Calculated properties

r²SCAN predicts that CuInGa2 (space group Cmcm, #63) has a D(EF) of 0.37 per eV per atom. r2SCAN+U gives GaCr2O6 (space group P4_2/mnm, #136) a D(EF) of 0.31 per eV per atom. r²SCAN gives Ba2Fe3B5 (space group C2, #5) a D(EF) of 0.41 per eV per atom. r²SCAN predicts that CoIr6Pt (space group C2/m, #12) has a D(EF) of 0.94 per eV per atom. r²SCAN predicts that La2RhIr3Si4 (space group P-4m2) has a D(EF) of 0.54 per eV per atom. r²SCAN predicts that Mn4AuSiC2 (space group P-6m2) has a D(EF) of 0.35 per eV per atom. r²SCAN gives MgAuAl4Ge2 (space group R-3m, #166) a D(EF) of 0.14 per eV per atom. r²SCAN predicts that Co3Ge2Si (space group P1, #1) has a D(EF) of 0.20 per eV per atom. r²SCAN predicts that ScRuCu4 (space group F-43m, #216) has a D(EF) of 0.62 per eV per atom. r²SCAN predicts that Mg6PdPt2 (space group P-3m1, #164) has a D(EF) of 0.34 per eV per atom. r²SCAN gives W2Cr3Fe (space group R-3m, #166) a D(EF) of 0.92 per eV per atom. r²SCAN predicts that LaYB12 (space group Fm-3m, #225) has a D(EF) of 0.12 per eV per atom. r2SCAN+rVV10 predicts that BaSrRhAs (space group Amm2, #38) has a D(EF) of 0.094 per eV per atom. r²SCAN predicts that SrScIr4 (space group F-43m, #216) has a D(EF) of 0.93 per eV per atom. r²SCAN predicts that LuMg2 Laves phase has a D(EF) of 0.76 per eV per atom. r²SCAN gives CrP (space group P63/mmc) a D(EF) of 0.42 per eV per atom.